Within r2SCAN, BaCuTeF [P4/nmm] is found to have a bulk modulus of 50 GPa.
Within r2SCAN, Ir$_{4}$Ca$_{3}$Ge$_{13}$ [No. 223] is found to have a bulk modulus of 107 GPa.